First-principles data

monoclinic C4H12AlN (P2_1/c) was studied in r²SCAN+rVV10, where its elastic constant (C44) equals 1.8 GPa, its elastic constant (C55) equals 5.6 GPa, its elastic constant (C66) equals 5.8 GPa, its elastic constant (C15) equals 2.0 GPa, its elastic constant (C25) equals -0.9 GPa and its elastic constant (C35) equals 2.9 GPa.
Within r2SCAN meta-GGA, orthorhombic Y2RhPtGa4 (Amm2) is found to have an elastic constant (C44) of 35.3 GPa, an elastic constant (C55) of 58.9 GPa and an elastic constant (C66) of 81.3 GPa.
Within r2SCAN meta-GGA, orthorhombic SrCaRu2O6 (Pmc2_1) is found to have an elastic constant (C11) of 336 GPa, an elastic constant (C12) of 128 GPa, an elastic constant (C13) of 119 GPa, an elastic constant (C22) of 277 GPa, an elastic constant (C23) of 167 GPa and an elastic constant (C33) of 280 GPa.
triclinic Ca(BC4N4)2·3H2O (P-1) was studied in r²SCAN+rVV10, where its elastic constant (C11) equals 12.5 GPa, its elastic constant (C12) equals 4.8 GPa, its elastic constant (C13) equals 3.1 GPa, its elastic constant (C22) equals 18.1 GPa, its elastic constant (C23) equals 6.8 GPa and its elastic constant (C33) equals 24.4 GPa.